When YZrCu₂In₂ (space group P-6m2) is calculated with DFT-LDA, the unit cell volume is 115.4 Å³ and the number of formula units Z is 1.

We ran DFT (PBE) on LaPt₄B (space group P6/mmm) and found that its unit cell volume is 204.1 Å³ and its number of atoms in the cell is 12.